Simulation summary

SnRu₇O₁₆ (Cmmm), double counting: fixed, bands: pbesol, kelvin: 600
functional: PBEsol+DMFT at 600 K with a fixed double counting
DMFT magnetic-ion character of the band-edge states (lesser of the two edge values, 0 if there is no gap or a broad band defines it): 0.00 %

BaV₄O₉ (P2/c)
functional: r2SCAN+DMFT at 600 K
DMFT magnetic-ion character of the band-edge states (lesser of the two edge values, 0 if there is no gap or a broad band defines it): 48 %

CoPd5Ge2Si (Amm2), double counting: fixed, bands: r2scan, kelvin: 600
functional: r2SCAN+DMFT at 600 K with a fixed double counting
DMFT magnetic-ion character of the band-edge states (lesser of the two edge values, 0 if there is no gap or a broad band defines it): 0.00 %

CoNi₃Si₄ (P2₁/m)
functional: PBEsol+DMFT at 600 K with a fixed double counting
DMFT magnetic-ion character of the band-edge states (lesser of the two edge values, 0 if there is no gap or a broad band defines it): 0.00 %

Mg₃V₂O₅ (C2/m), double counting: following, kelvin: 600
functional: r2SCAN+DMFT at 600 K
DMFT magnetic-ion character of the band-edge states (lesser of the two edge values, 0 if there is no gap or a broad band defines it): 91 %

Mn3Al2B3 (Cmcm), u: 6.9, double counting: fixed, bands: pbesol, kelvin: 600
functional: PBEsol+DMFT at 600 K with U = 6.9 eV and a fixed double counting
DMFT magnetic-ion character of the band-edge states (lesser of the two edge values, 0 if there is no gap or a broad band defines it): 0.00 %

MAX-phase chromium aluminium carbide, u: 4.3, j: 0.57, double counting: fixed, bands: pbesol, kelvin: 600
functional: PBEsol+DMFT at 600 K with U = 4.3 eV, J = 0.57 eV and a fixed double counting
DMFT magnetic-ion character of the band-edge states (lesser of the two edge values, 0 if there is no gap or a broad band defines it): 0.00 %

Co₃Ga₂ (I4/mmm), double counting: fixed, bands: r2scan, kelvin: 600
functional: r2SCAN+DMFT at 600 K with a fixed double counting
DMFT magnetic-ion character of the band-edge states (lesser of the two edge values, 0 if there is no gap or a broad band defines it): 0.00 %